Simulation summary

Q: What does PET-MAD-S 1.6 (machine-learned potential) give for In6N2P2SbAs (P1)?
A: The frequency of the lowest Γ-point optical mode (negative values denote imaginary frequencies) is 50.57 cm-1.

Q: What does PET-OMAD-S (machine-learned potential) give for Li3Pb (Fm-3m) (at 3 GPa)?
A: The frequency of the lowest Γ-point optical mode (negative values denote imaginary frequencies) is 218.0 cm-1.

Q: What does AM05+SOC give for RuAl2 (I4/mmm) (uniaxial strain ε = +0.75% along [001])?
A: The frequency of the lowest Γ-point optical mode (negative values denote imaginary frequencies) is 252.6 cm-1.

Task: estimate the r2SCAN meta-GGA result for ordered Cd0.6Hg0.4S (I-4m2).
Answer: frequency of the lowest Γ-point optical mode (negative values denote imaginary frequencies) 23.57 cm-1, direction-averaged lattice contribution to the thermal conductivity at 300 K 1.504 W/m·K, κ_lat ⊥ c at 300 K 1.780 W/m·K and average lattice thermal conductivity of the isotopically pure crystal at 300 K 1.522 W/m·K

Task: estimate the DFT-LDA result for LaPtBiO6 (P312).
Answer: frequency of the lowest Γ-point optical mode (negative values denote imaginary frequencies) 89.56 cm-1, mean electronic dielectric constant ε_∞ 6.664, direction-averaged n(0) 2.581 and optical birefringence (extraordinary minus ordinary) -0.573

Q: What does PET-MAD-S 1.6 (machine-learned potential) give for Hf2AuAs4 (P-4m2)?
A: The frequency of the lowest Γ-point optical mode (negative values denote imaginary frequencies) is 28.58 cm-1.

Q: What does DFT (PBEsol) give for Ta2FeCoCu4 (Cmmm)?
A: The frequency of the lowest Γ-point optical mode (negative values denote imaginary frequencies) is 29.75 cm-1.

Q: What does r2SCAN meta-GGA give for NiCo2Cd3 (P4/mmm) (in the unit cell of NiCo2Al3) (remark: doubtful)?
A: The frequency of the lowest Γ-point optical mode (negative values denote imaginary frequencies) is -245.8 cm-1.

Task: estimate the HSE06 hybrid DFT result for Ti6Ga2C (P-62m).
Answer: frequency of the lowest Γ-point optical mode (negative values denote imaginary frequencies) 124.3 cm-1

Task: estimate the HSE03 result for ScCo2Al (Fm-3m) (remark: doubtful: the run may have ended in a false, metastable or unconverged electronic or spin state).
Answer: frequency of the lowest Γ-point optical mode (negative values denote imaginary frequencies) 248.6 cm-1

Q: What does DFT-LDA give for ordered InP0.5As0.5 (I-42d)?
A: The frequency of the lowest Γ-point optical mode (negative values denote imaginary frequencies) is 55.56 cm-1.

Task: estimate the PET-OMAD-S (machine-learned potential) result for InGa4P2As3 (Imm2).
Answer: frequency of the lowest Γ-point optical mode (negative values denote imaginary frequencies) 49.37 cm-1